Computed values

At the DFT (PBEsol) level, Sn2HfSiO8 in Cmmm shows a unit cell volume (24 atoms) of 265.7 Å³.
At the r²SCAN+rVV10 level, PbCdTeO6 in P-31c shows a unit cell volume of 237.8 Å³ and a number of formula units Z of 2.
At the r²SCAN+rVV10 level, TaNb2N in Cmmm shows a unit cell volume of 118.2 Å³ and a number of formula units Z of 2.
At the DFT (r2SCAN) level, Gd1 Li1 Ni1 Sn1 in F-43m shows a unit cell volume (16 atoms) of 282.7 Å³.